First-principles data

## monoclinic MgAg₂SiSe₃S in Cm, no. 8, Se vacancy (VSe), 2a (0.66, 0, 0.25)
DFT-HSE06 results
transition level above valence band (+2/0): 0.52 eV
transition level below conduction band (+2/0): 1.38 eV
transition level above valence band (0/-1): 1.58 eV
transition level below conduction band (0/-1): 0.32 eV

## rhombohedral YMg₅ in R32, no. 155, (101̄0) facet, 6.4 Å thick film
vdW-DF-C09 results
remark: doubtful: it includes the strain energy of another functional's geometry
surface energy: 0.91 J/m²

## NdCuS2 in P21/c, P on S's site, site 4e at 0.41 0.12 0.72, in the growth that favours it most
r²SCAN with HSE06 band edges results
formation energy with Fermi level in mid gap: 1.05 eV

## rhombohedral Y₂GeTe in R3m, no. 160
r²SCAN+rVV10 results
states at Fermi level with spin-orbit coupling: 0.08 per eV per atom

## K2YPuTe4 in P2/m
r²SCAN+rVV10 results
net moment: 0.00 μB per atom

## orthorhombic Al₂NiHf in Cmcm, no. 63
DFT-r2SCAN results
plasma frequency: 3.61 eV
rms Fermi velocity: 4.78 ×10⁵ m/s
resistivity times mean free path: 18.9 ×10⁻¹⁶ Ω m²
lowest plasma frequency: 3.27 eV
highest plasma frequency: 4.07 eV
resistivity times mean free path along best axis: 15.3 ×10⁻¹⁶ Ω m²

## Zr3Se in I-4
DFT-r2SCAN results
resistivity times mean free path along worst axis: 44.5 ×10⁻¹⁶ Ω m²

## hexagonal AlFeSm₃S₇ in P6₃, no. 173
DFT-r2SCAN results
rms displacement along one axis at 298 K (Sm): 0.093 Å
rms displacement along one axis at 298 K (Fe): 0.109 Å
rms displacement along one axis at 298 K (Al): 0.089 Å
rms displacement along one axis at 298 K (S): 0.092 Å

## 3R-WS₂, +3% shear deformation between [11̄00] and [112̄0]
r²SCAN+D3(BJ) results
energy relative to the unstrained cell: 5.002 meV/atom
shear stress: 2.968 GPa

## tetragonal NiTi₄Hf in P4/mmm, no. 123
DFT-r2SCAN results
resistivity times mean free path along worst axis: 15.9 ×10⁻¹⁶ Ω m²

## CuAu-I-type PdMn, evaluated at temperature T = 300 K
DFT-r2SCAN results
remark: metallic, and in good metals electrons carry most of the heat; the lattice part leaves out scattering by electrons, so may be too high
electronic thermal conductivity by Wiedemann Franz at 300 K (PBEsol): 61 W/(m K)
lattice thermal conductivity (a): 14 W/(m K)
lattice thermal conductivity (b): 14 W/(m K)
lattice thermal conductivity (c): 12 W/(m K)

## tetragonal Tl₃Ho₂ in P4/m, no. 83, (121) facet
DFT-r2SCAN results
surface energy: 0.77 J/m²

## SnSb4Te7 in P-3m1
rev-vdW-DF2 results
energy of formation: -0.16 eV per atom
measured: formation enthalpy = -202.4 kJ/mol (298 K, EMF measurements)

## orthorhombic Mo₅Ta in Cmmm, no. 65
DFT-r2SCAN results
elastic constant (C44): 101 GPa
elastic constant (C55): 97.2 GPa
elastic constant (C66): 158 GPa

## triclinic Te₂O₃F₂ in P1̄, no. 2, (001) facet, F-terminated, with OF beneath
r²SCAN+rVV10 results
surface energy: 0.30 J/m²

## cubic LuRh₂ (100)/hexagonal AlN (112̄0)
r²SCAN+rVV10 results
remark: this method failed a lab check: work of separation
work of separation: 2.92 J/m²

## triclinic NaPrSe₂O₈ in P1̄, no. 2, N on the O site (NO), Wyck. 2i, x/a = 0.27, y/b = 0.8, z/c = 0.98
DFT-HSE06 results
remark: further charges may be stable; 4f levels left out
transition level above valence band (+3/+2): 1.33 eV
transition level below conduction band (+3/+2): 4.45 eV
transition level above valence band (+2/+1): 1.43 eV
transition level below conduction band (+2/+1): 4.35 eV
transition level above valence band (+1/0): 3.06 eV
transition level below conduction band (+1/0): 2.72 eV

## Heusler InAu₂Th
DFT-r2SCAN results
wavelength (dip in reflectance): 480 nm
reflectance (dip in reflectance): 38 %

## monoclinic TiCeNa₂Se₄ in P2/m, no. 10
DFT-r2SCAN results
largest spin moment within a sphere: 0.99 μB

## monoclinic Ta₅InS₈ in C2/m, no. 12
DFT-r2SCAN results
wavelength (dip in reflectance): 500 nm
reflectance (dip in reflectance): 35 %

## Au6Zn2Al in C2/m
DFT-r2SCAN results
elastic constant (C46): -13.6 GPa

## orthorhombic AlGaIrRu in Pmmm, no. 47
DFT-r2SCAN results
quadrupole coupling size (Ga): 7.59 MHz
highest NQR line (Ga): 3.81 MHz
field gradient Vzz (Al): 0.38 ×10²¹ V/m²
field gradient's asymmetry (Al): 0.80
quadrupole coupling size (Al): 1.33 MHz
highest NQR line (Al): 0.364 MHz

## orthorhombic AgTaZr₂ in Pmmm, no. 47
DFT-r2SCAN results
mean Bader charge (Zr): 1.00 e
mean Bader charge (Ta): -0.91 e
mean Bader charge (Ag): -1.10 e

## monoclinic SnMgNd₂O₆ in P2₁/c, no. 14
DFT-r2SCAN results
bulk modulus: 157 GPa

## Sr2Au12Zn5 in R-3m
DFT-r2SCAN results
interband ε2 (3 eV): 5.1
interband ε2 (5 eV): 5.1

## cubic GeWO₄ in P2₁3, no. 198
DFT-HSE06 results
calculated band gap: 5.11 eV

## orthorhombic ZnPtHf₂ in Amm2, no. 38
DFT-r2SCAN results
unscreened plasma energy of free electrons: 3.85 eV
least unscreened plasma energy over polarisations: 3.15 eV
lowest plasmon: 14.73 eV
sunlight absorbed by an opaque piece: 43 %
daylight through a 10 nm film: 26 %
width of hyperbolic range: 0.00 eV

## monoclinic CuLa₂P₂O in C2/m, no. 12, evaluated at temperature T = 300 K
DFT-r2SCAN results
frequency below which heat is carried in 100 nm grains (50%): 70 cm-1
frequency below which heat is carried in 100 nm grains (90%): 156 cm-1

## tetragonal Al₂Au₂Sr in I4/mmm, no. 139
DFT-r2SCAN results
states at the Fermi level per eV per atom of its element (Sr 4d): 0.56
states at the Fermi level per eV per atom of its element (Au 5d): 0.12
states at the Fermi level per eV per atom of its element (Al 3p): 0.58

## tetragonal Sn₂AuPtSr in P4/nmm, no. 129, (001) facet, terminated by a half layer of Au, with Sn beneath
DFT-r2SCAN results
outer atoms move out from slab middle (Au): -0.58 Å

## tetragonal AuPdYbSi₂ in I4̄m2, no. 119
DFT-r2SCAN results
field gradient's asymmetry (Pd): 0.00

## orthorhombic Ta₆EuO₁₆ in Amm2, no. 38
DFT-r2SCAN results
electrons per atom (filled shells, O 2p): 4.9
band centre from the Fermi level (filled shells, O 2p): -5.74 eV